Computed values

Crystal, Space group, System, Theory, Result
tetragonal In2TeSe2, "I4_1md, #109", at a temperature of 300 K, r²SCAN+rVV10, 3rd-order/2nd-order force ratio in percent for thermal displacements with classical statistics 20; percentage share of four-phonon interactions in the scattering of heat-conducting phonons 21; tunnelling contribution as a percentage of thermal conductivity 5
tetragonal Sc2NiZn, "P4/mmm, #123", -, MACE-MPA-0 (machine-learned potential), volume 17.3 Å³ per atom
monoclinic NaFeTi3O8, "Cm, #8", -, r²SCAN+U, magnetic moment per atom 0.00 μB/atom
cubic WGaCl6, "F-43m, #216", -, PET-MAD-S 1.6 (machine-learned potential), volume 27.8 Å³ per atom